First-principles data

compound & space group & theory & result \\
\hline
monoclinic Pd$_3$Mg$_2$Y$_2$ & C2/m & DFT (r2SCAN) & avg. Bader charge (Y) 1.65 e; avg. Bader charge (Mg) 1.15 e; avg. Bader charge (Pd) -1.87 e \\
tetragonal Pt$_4$TiMg$_3$ & P4/mmm & DFT (r2SCAN) & avg. Bader charge (Mg) 1.62 e; avg. Bader charge (Ti) 1.52 e; avg. Bader charge (Pt) -1.59 e \\
monoclinic ordered K$_2$AuI$_{0.5}$Br$_{0.5}$ & P2/m & r2SCAN+rVV10 & avg. Bader charge (K) 0.81 e; avg. Bader charge (Au) -0.80 e; avg. Bader charge (I) -0.80 e; avg. Bader charge (Br) -0.84 e \\
orthorhombic InZr$_4$Mg & Cmmm & DFT (r2SCAN) & avg. Bader charge (Mg) 1.42 e; avg. Bader charge (Zr) 0.10 e; avg. Bader charge (In) -1.82 e \\
hexagonal In$_3$Mg$_4$ & P6$_3$/m & DFT (r2SCAN) & avg. Bader charge (Mg) 1.20 e; avg. Bader charge (In) -1.60 e \\
monoclinic Zn$_{11}$CuCa & C2/m & DFT (r2SCAN) & avg. Bader charge (Ca) 1.35 e; avg. Bader charge (Cu) -0.32 e; avg. Bader charge (Zn) -0.09 e \\
monoclinic InPd$_2$RhBa$_8$ & P2/m & DFT (r2SCAN) & avg. Bader charge (Ba) 0.93 e; avg. Bader charge (Rh) -1.95 e; avg. Bader charge (Pd) -1.75 e; avg. Bader charge (In) -2.01 e \\
cubic Be$_3$Cd$_4$Si$_3$O$_{12}$S & P-43n & DFT (r2SCAN) & avg. Bader charge (Cd) 1.26 e; avg. Bader charge (Be) 1.77 e; avg. Bader charge (Si) 3.32 e; avg. Bader charge (O) -1.62 e; avg. Bader charge (S) -0.90 e \\